PbRhTeO6 [P-31c] by r²SCAN => me* (DOS) 6.9 m_0, conduction-band effective DOS at 300 K 4.6e+20 per cm³, energy of the next same-spin conduction band above the lowest conduction band 0.02 eV, effective mass of a hole (m*h) 2.6 m_0, density of states effective mass of holes 2.7 m_0, valence band effective density of states Nv at 300 K 1.1e+20 per cm³